Ca<sub>2</sub>AlGaTa<sub>2</sub>O<sub>10</sub> [C2] by PBEsol → unit cell volume 407.1 Å³, number of formula units Z 2
ordered TaSi<sub>0.5</sub>Ge<sub>0.5</sub> [P2/m] by r2SCAN → unit cell volume (4 atoms) 64.55 Å³, volume per atom 16.14 Å³